Computed values

hybrid DFT (HSE06) predicts that Cr2Se2IBr in Ama2 has a calculated minimum direct energy gap of 0.60 eV. hybrid DFT (HSE06) gives tetragonal Sr3Cu2CN4 in P-4m2 a calculated minimum direct energy gap of 1.65 eV. hybrid DFT (HSE06) predicts that pyrite-type MnSe2 has a calculated minimum direct energy gap of 2.01 eV and a ρ of 5.25 g/cc. hybrid DFT (HSE06) gives tetragonal AlAgCl4 in I-4 a calculated minimum direct energy gap of 5.33 eV.